At the HSE06 + spin-orbit coupling level, n-type carriers in AgAuTe4 in P2/c shows a thermoelectric power (TEP) at room temperature with doping of 1e+18 per cubic centimetre of -69 μV/K, a thermoelectric power (TEP) at room temperature with doping of 1e+19 per cubic centimetre of -143 μV/K, a thermoelectric power (TEP) at room temperature with doping of 1e+20 per cubic centimetre of -69 μV/K and a thermoelectric power (TEP) at room temperature with doping of 1e+21 per cubic centimetre of -37 μV/K.
At the r²SCAN + spin-orbit coupling level, holes in Cd3ZnS4 in P-43m shows a thermoelectric power (TEP) at room temperature with doping of 1e+18 per cubic centimetre of 610 μV/K, a thermoelectric power (TEP) at room temperature with doping of 1e+19 per cubic centimetre of 413 μV/K, a thermoelectric power (TEP) at room temperature with doping of 1e+20 per cubic centimetre of 226 μV/K and a thermoelectric power (TEP) at room temperature with doping of 1e+21 per cubic centimetre of 76 μV/K.
According to HSE06 + spin-orbit coupling, holes in Zn3O(SO4)2 in Cmcm has a thermoelectric power (TEP) at room temperature with doping of 1e+18 per cubic centimetre of 612 μV/K, a thermoelectric power (TEP) at room temperature with doping of 1e+19 per cubic centimetre of 414 μV/K, a thermoelectric power (TEP) at room temperature with doping of 1e+20 per cubic centimetre of 224 μV/K and a thermoelectric power (TEP) at room temperature with doping of 1e+21 per cubic centimetre of 68 μV/K.
According to HSE06 + spin-orbit coupling, holes in Sr2NBr in R-3m (remark: The holes are so heavy that they may hop rather than move in bands, which the calculation assumes) has a thermoelectric power (TEP) at room temperature with doping of 1e+18 per cubic centimetre of 854 μV/K, a thermoelectric power (TEP) at room temperature with doping of 1e+19 per cubic centimetre of 656 μV/K, a thermoelectric power (TEP) at room temperature with doping of 1e+20 per cubic centimetre of 458 μV/K and a thermoelectric power (TEP) at room temperature with doping of 1e+21 per cubic centimetre of 264 μV/K.
According to r²SCAN + spin-orbit coupling, holes in ZnMo2O7 in P21 has a thermoelectric power (TEP) at room temperature with doping of 1e+18 per cubic centimetre of 707 μV/K, a thermoelectric power (TEP) at room temperature with doping of 1e+19 per cubic centimetre of 509 μV/K, a thermoelectric power (TEP) at room temperature with doping of 1e+20 per cubic centimetre of 311 μV/K and a thermoelectric power (TEP) at room temperature with doping of 1e+21 per cubic centimetre of 122 μV/K.
According to r²SCAN + spin-orbit coupling, n-type carriers in AlSiCN in P3m1 has a thermoelectric power (TEP) at room temperature with doping of 1e+18 per cubic centimetre of -567 μV/K, a thermoelectric power (TEP) at room temperature with doping of 1e+19 per cubic centimetre of -371 μV/K, a thermoelectric power (TEP) at room temperature with doping of 1e+20 per cubic centimetre of -188 μV/K and a thermoelectric power (TEP) at room temperature with doping of 1e+21 per cubic centimetre of -56 μV/K.
At the HSE06 + spin-orbit coupling level, n-type carriers in Ti2TlC in P6_3/mmc shows a thermoelectric power (TEP) at room temperature with doping of 1e+18 per cubic centimetre of 9 μV/K, a thermoelectric power (TEP) at room temperature with doping of 1e+19 per cubic centimetre of 9 μV/K, a thermoelectric power (TEP) at room temperature with doping of 1e+20 per cubic centimetre of 9 μV/K and a thermoelectric power (TEP) at room temperature with doping of 1e+21 per cubic centimetre of 9 μV/K.
According to HSE06 + spin-orbit coupling, holes in NbBr4 in C2/m (remark: The holes are so heavy that they may hop rather than move in bands, which the calculation assumes) has a thermoelectric power (TEP) at room temperature with doping of 1e+18 per cubic centimetre of 761 μV/K, a thermoelectric power (TEP) at room temperature with doping of 1e+19 per cubic centimetre of 562 μV/K, a thermoelectric power (TEP) at room temperature with doping of 1e+20 per cubic centimetre of 363 μV/K and a thermoelectric power (TEP) at room temperature with doping of 1e+21 per cubic centimetre of 155 μV/K.
At the r²SCAN + spin-orbit coupling level, holes in IrAs3 in Im-3 (remark: The undoped crystal's own electrons and holes change the coefficient by 10 μV/K or more up to 10¹⁸ per cm³ at 600 K and up to 10¹⁸ at 900 K, and the second set's often at heavier doping and lower temperature too. Those values hang on the gap, and on giving electrons and holes the same relaxation time. r2SCAN usually makes a gap too narrow. HSE06 gives these bands a gap of 0.78 eV) shows a thermoelectric power (TEP) at room temperature with doping of 1e+18 per cubic centimetre of 170 μV/K and a thermoelectric power (TEP) at room temperature with doping of 1e+19 per cubic centimetre of 59 μV/K.
According to r²SCAN + spin-orbit coupling, electrons in CaO2 in Immm has a thermoelectric power (TEP) at room temperature with doping of 1e+18 per cubic centimetre of -570 μV/K, a thermoelectric power (TEP) at room temperature with doping of 1e+19 per cubic centimetre of -372 μV/K, a thermoelectric power (TEP) at room temperature with doping of 1e+20 per cubic centimetre of -187 μV/K and a thermoelectric power (TEP) at room temperature with doping of 1e+21 per cubic centimetre of -65 μV/K.
According to r²SCAN + spin-orbit coupling, holes in Ba2In2O5 in P4/mmm (remark: The undoped crystal's own electrons and holes change the coefficient by 10 μV/K or more up to 10¹⁸ per cm³ at 600 K and up to 10¹⁹ at 900 K, and the second set's often at heavier doping and lower temperature too. Those values, of which some even have their sign reversed, hang on the gap, and on giving electrons and holes the same relaxation time. r2SCAN usually makes a gap too narrow. HSE06 gives these bands a gap of 1.45 eV) has a thermoelectric power (TEP) at room temperature with doping of 1e+18 per cubic centimetre of 588 μV/K, a thermoelectric power (TEP) at room temperature with doping of 1e+19 per cubic centimetre of 390 μV/K, a thermoelectric power (TEP) at room temperature with doping of 1e+20 per cubic centimetre of 199 μV/K and a thermoelectric power (TEP) at room temperature with doping of 1e+21 per cubic centimetre of 56 μV/K.
At the HSE06 + spin-orbit coupling level, electrons in CdBeSe2 in I-42d shows a thermoelectric power (TEP) at room temperature with doping of 1e+18 per cubic centimetre of -280 μV/K, a thermoelectric power (TEP) at room temperature with doping of 1e+19 per cubic centimetre of -111 μV/K and a thermoelectric power (TEP) at room temperature with doping of 1e+20 per cubic centimetre of -29 μV/K.
At the r²SCAN + spin-orbit coupling level, n-type carriers in Rh(SO4)F in P-1 shows a thermoelectric power (TEP) at room temperature with doping of 1e+18 per cubic centimetre of -714 μV/K, a thermoelectric power (TEP) at room temperature with doping of 1e+19 per cubic centimetre of -516 μV/K, a thermoelectric power (TEP) at room temperature with doping of 1e+20 per cubic centimetre of -321 μV/K and a thermoelectric power (TEP) at room temperature with doping of 1e+21 per cubic centimetre of -146 μV/K.
According to r²SCAN + spin-orbit coupling, n-type carriers in BaSrAuP in F-43m (remark: The undoped crystal's own electrons and holes change the coefficient by 10 μV/K or more up to 10¹⁹ per cm³ at 900 K, and the second set's often at heavier doping and lower temperature too. Those values hang on the gap, and on giving electrons and holes the same relaxation time. r2SCAN usually makes a gap too narrow. HSE06 gives these bands a gap of 0.91 eV) has a thermoelectric power (TEP) at room temperature with doping of 1e+18 per cubic centimetre of -482 μV/K, a thermoelectric power (TEP) at room temperature with doping of 1e+19 per cubic centimetre of -287 μV/K, a thermoelectric power (TEP) at room temperature with doping of 1e+20 per cubic centimetre of -116 μV/K and a thermoelectric power (TEP) at room temperature with doping of 1e+21 per cubic centimetre of -35 μV/K.
At the r²SCAN + spin-orbit coupling level, holes in ScZn3P3 in P63/mmc (remark: The undoped crystal's own electrons and holes change the coefficient by 10 μV/K or more up to 10¹⁹ per cm³ at 600 K and up to 10²⁰ at 900 K, and the second set's often at heavier doping and lower temperature too. Those values hang on the gap, and on giving electrons and holes the same relaxation time. r2SCAN usually makes a gap too narrow) shows a thermoelectric power (TEP) at room temperature with doping of 1e+18 per cubic centimetre of 423 μV/K, a thermoelectric power (TEP) at room temperature with doping of 1e+19 per cubic centimetre of 241 μV/K, a thermoelectric power (TEP) at room temperature with doping of 1e+20 per cubic centimetre of 75 μV/K and a thermoelectric power (TEP) at room temperature with doping of 1e+21 per cubic centimetre of 36 μV/K.
According to r²SCAN + spin-orbit coupling, n-type carriers in InAlS2 in C2/c (remark: The undoped crystal's own electrons and holes change the coefficient by 10 μV/K or more up to 10¹⁸ per cm³ at 900 K, and the second set's often at heavier doping and lower temperature too. Those values hang on the gap, and on giving electrons and holes the same relaxation time. r2SCAN usually makes a gap too narrow. HSE06 gives these bands a gap of 0.92 eV) has a thermoelectric power (TEP) at room temperature with doping of 1e+18 per cubic centimetre of -330 μV/K, a thermoelectric power (TEP) at room temperature with doping of 1e+19 per cubic centimetre of -150 μV/K and a thermoelectric power (TEP) at room temperature with doping of 1e+20 per cubic centimetre of -45 μV/K.